| Formula | Symmetry | Theory | Remark | Result |
|---|---|---|---|---|
| rhombohedral NaAlSe₂ | R-3m, rhombohedral | SCAN | - | unit cell volume (hexagonal axes) 248.3 Å³; number of atoms in the cell 12 |
| orthorhombic La₂AlGe | Amm2, orthorhombic | DFT-PBE | - | cell volume V 224.2 Å³; number of atoms in the cell 8; volume per atom 28.03 Å³ |
| stannite CZGeS | I-42m, tetragonal | DFT-HSE06 | - | cell volume (Z = 2) 302.0 Å³ |
| orthorhombic CuNCO | Cmcm, orthorhombic | SCAN+rVV10 | - | unit-cell volume (16 atoms) 193.8 Å³; volume per atom 12.12 Å³ |
| tetragonal YMgZr₂ | P4mm, tetragonal | DFT-r2SCAN | - | unit cell volume 101.1 Å³; number of formula units Z 1; volume per atom 25.28 Å³ |
| orthorhombic Pb₃HfTi₂O₉ | Cmmm, orthorhombic | DFT (LDA) | - | cell volume 372.0 Å³; number of formula units Z 2 |
| rhombohedral In₇P₆As | R3m, rhombohedral | GFN1-xTB (tight binding) | - | volume of the unit cell (hexagonal axes, Z = 3) 1126 Å³ |
| hexagonal ScCrC₂ | P6₃/mmc, hexagonal | DFT-PBE | - | conventional cell volume 82.51 Å³; number of atoms in the cell 8 |
| Hf3TaIn2B6 | P3m1 | DFT-r2SCAN | - | volume of the unit cell 155.0 Å³; number of formula units Z 1 |
| TiRhAl2 | I4/mmm | DFT-PBE | - | unit cell volume 118.7 Å³; number of formula units Z 2 |
| orthorhombic InBi₂S₄ | Pbam, orthorhombic | MACE-MPA-0 (machine-learned potential) | doubtful: it relaxed to a cell whose proportions differ from the given one's by over 8% | unit cell volume 375.7 Å³; number of atoms in the cell 14 |
| tetragonal Ti₂TaBi | P4/mmm, tetragonal | MS-B86bl | - | cell volume 75.17 Å³; number of formula units Z 1 |
| hexagonal Zr₆RuGa₂ | P-62m, hexagonal | DFT-HSE06 | - | unit-cell volume (Z = 1) 182.0 Å³; volume per atom 20.22 Å³ |
| cubic tin(II) oxide | P2₁3, cubic | WC | - | cell volume V 139.6 Å³; number of formula units Z 4 |
| monoclinic Mn₃Fe₃Ga₂ | C2/m, monoclinic | DFT-PBEsol | - | cell volume V (16 atoms) 185.5 Å³; volume per atom 11.60 Å³ |
| orthorhombic Cs₂Ni₃Se₄ | Fmmm, orthorhombic | DFT-r2SCAN | - | unit cell volume 978.5 Å³; number of atoms in the cell 36 |
| ε-tellurium(IV) iodide | - | rVV10 | - | cell volume (Z = 16) 3388 Å³ |
| corundum-type In2O3 | R-3c | PET-OMAD-S (machine-learned potential) | - | unit cell volume (hexagonal axes, Z = 6) 383.5 Å³; volume per atom 12.78 Å³ |
| tetragonal Mg₂ScPt₃ | P4/mmm, tetragonal | DFT-PBEsol | - | unit-cell volume (Z = 1) 96.31 Å³ |
| trigonal KZr₂Ni₂Bi₃ | P-3m1, trigonal | DFT-r2SCAN | - | conventional cell volume (8 atoms) 204.0 Å³; volume per atom 25.50 Å³ |
| cubic barium titanium oxide | - | BLYP | - | unit cell volume (5 atoms) 67.32 Å³; volume per atom 13.46 Å³ |
| tetragonal TiNbMoZn | P4mm, tetragonal | r²SCAN+rVV10 | - | unit cell volume 63.43 Å³; number of atoms in the cell 4 |
| monoclinic molybdenum tetrafluoride oxide | C2/c, monoclinic | rVV10 | - | cell volume (96 atoms) 1399 Å³; volume per atom 14.57 Å³ |
| trigonal Rb₂AgRhH₆ | P-3m1, trigonal | mBEEF | - | unit cell volume (Z = 1) 169.0 Å³; volume per atom 16.90 Å³ |
| monoclinic Ca₂WSeO₈ | P2/c, monoclinic | DFT-PBEsol | - | volume of the unit cell (24 atoms) 302.8 Å³ |
| trigonal PbSWO₆ | P3, trigonal | rMS-RPBEl | - | volume of the conventional unit cell 143.1 Å³; number of formula units Z 1 |
| monoclinic BaCuB₂O₅ | C2, monoclinic | DFT-PBE | - | unit cell volume 246.6 Å³; number of formula units Z 2; volume per atom 13.70 Å³ |
| cubic SrTiIrGa | F-43m, cubic | DFT (LDA) | - | unit cell volume 273.6 Å³; number of atoms in the cell 16 |
| tetragonal Bi₃S₃Se₂ | I4/mmm, tetragonal | rev-vdW-DF2 | - | unit-cell volume 808.5 Å³; number of formula units Z 4 |
| tetragonal Ba₂SrLa₃Ca₆ | I4mm, tetragonal | optB88-vdW | doubtful: it relaxed to a cell whose proportions differ from the given one's by over 8% | cell volume 991.6 Å³; number of formula units Z 2 |
| LaCu3O6 | P21/c | DFT-r2SCAN | - | unit cell volume (Z = 4) 479.2 Å³ |
| monoclinic SnGeSi | Cm, monoclinic | DFT-r2SCAN | - | unit cell volume (12 atoms) 305.9 Å³ |